Simulation summary

crystal	space group	theory	remark	result
Ba4O3I2	Ibam	r²SCAN	-	volume of the conventional unit cell (Z = 4) 1142 Å³
Li17MgFe18Se20S16	I-4	r²SCAN+rVV10	-	conventional cell volume 3054 Å³; number of atoms in the cell 144; volume per atom 21.21 Å³
YScHf2Ag2	P-1	PET-MAD-S 1.6 (machine-learned potential)	-	unit cell volume (12 atoms) 264.2 Å³
NiOTe	P4/nmm	HSE06	doubtful: it relaxed to a cell whose proportions differ from the given one's by over 8%	volume of the unit cell 127.2 Å³; number of atoms in the cell 6; volume per atom 21.21 Å³